r²SCAN predicts that Y2TaMoCSi2 (space group Cm) has a unit cell volume (14 atoms) of 253.7 Å³.

GGA-PBEsol predicts that AgYS2 (space group I4_1/amd) has a volume of the unit cell of 334.3 Å³, a number of formula units Z of 4 and a volume per atom of 20.90 Å³.

GGA-PBEsol predicts that TiSi (space group Cmmm) has a cell volume (4 atoms) of 56.66 Å³.

PET-OMat-S (machine-learned potential) predicts that CsVI6 (space group C2/m) has a cell volume of 738.0 Å³, a number of formula units Z of 2 and a volume per atom of 46.13 Å³.

r2SCAN+rVV10 gives C16H14O6Zn (space group P2_1) a cell volume V of 662.3 Å³ and a number of atoms in the cell of 74.

HSE predicts that GaAl3As4 (space group P3m1) has a cell volume V of 183.5 Å³ and a number of formula units Z of 1.

LDA predicts that Mg3NiO4 (space group Pm-3m) (remark: not the ground state) has a unit cell volume of 70.76 Å³ and a number of atoms in the cell of 8.

MACE-MPA-0+D3(BJ) (machine-learned potential) gives YInO3 (space group R32) a unit-cell volume (hexagonal axes, Z = 6) of 418.6 Å³.

PBE+U gives FeSb2F12 (space group I-42d) a volume of the unit cell (60 atoms) of 1004 Å³.

r2SCAN+rVV10 gives LaAuSb2 (space group I4/mmm) a unit-cell volume (16 atoms) of 417.0 Å³.

GGA-PBE predicts that La4Sb3 (space group I-43d) has a unit cell volume of 916.7 Å³ and a number of formula units Z of 4.

r²SCAN predicts that Sr3Zn5 (space group Fdd2) has a cell volume of 1810 Å³ and a number of formula units Z of 8.

r2SCAN0 predicts that AgI (space group F-43m) has a unit cell volume (8 atoms) of 286.7 Å³ and a volume per atom of 35.84 Å³.

PET-OMat-S (machine-learned potential) gives ilmenite ZnSnO3 a volume of the conventional unit cell (hexagonal axes, 30 atoms) of 357.8 Å³.

r²SCAN predicts that Sn2GeTe3 (space group Pnma) has a cell volume (Z = 4) of 778.3 Å³.

r2SCAN0 predicts that tetragonal Na3PS4 (space group P-421c) has a cell volume V (16 atoms) of 339.0 Å³ and a volume per atom of 21.19 Å³.

revPBE predicts that PbSeO4 (space group C2/c) has a volume of the unit cell of 421.4 Å³ and a number of atoms in the cell of 24.

GGA-PBEsol predicts that TiPdSi2 (space group Pmc21) has a cell volume (Z = 2) of 115.7 Å³ and a volume per atom of 14.47 Å³.

GGA-PBEsol predicts that TiIrSi2 (space group Pmc2_1) has a volume of the unit cell (Z = 2) of 111.5 Å³ and a volume per atom of 13.94 Å³.

SevenNet-0+D3(BJ) (machine-learned potential) predicts that GaAl3PSbAs2 (space group Amm2) has a unit cell volume of 371.5 Å³ and a number of atoms in the cell of 16.

r²SCAN predicts that GeNb6O16 (space group Cc) has a cell volume V (92 atoms) of 1133 Å³.

r2SCAN+U predicts that CrV2O6 (space group P2_1) has a unit cell volume of 178.7 Å³, a number of formula units Z of 2 and a volume per atom of 9.930 Å³.

r²SCAN predicts that Sm5Ru19P12 (space group P-62m) has a cell volume V (Z = 1) of 539.6 Å³.

r²SCAN gives Ba8Mg (space group I4/mmm) a unit cell volume of 1059 Å³ and a number of formula units Z of 2.

r²SCAN gives Cr7Tc (space group R-3m) a unit cell volume (hexagonal axes, 48 atoms) of 619.2 Å³.

PET-OMat-S (machine-learned potential) gives In2GaAl3P6 (space group Cm) a volume of the unit cell (Z = 2) of 542.6 Å³.

r²SCAN gives TaMnRu2 (space group Fm-3m) a unit cell volume (Z = 4) of 236.0 Å³ and a volume per atom of 14.75 Å³.

SevenNet-l3i5 (machine-learned potential) predicts that NbTeF2 (space group P4/mmm) has a volume of the unit cell (Z = 1) of 93.37 Å³.

HSE06+D3(BJ) gives WMoSSe3 (space group P3m1) a unit cell volume of 109.8 Å³ and a number of atoms in the cell of 6.

GGA-PBEsol gives NiAs-type NiBi (space group P6_3/mmc) a volume of the conventional unit cell of 75.48 Å³ and a number of formula units Z of 2.

GGA-PBEsol predicts that Ti2Mo2AgCu3 (space group P4mm) has a cell volume (8 atoms) of 114.4 Å³.

r²SCAN predicts that Zr2Ge3 (space group Fdd2) has a unit cell volume of 750.4 Å³ and a number of formula units Z of 8.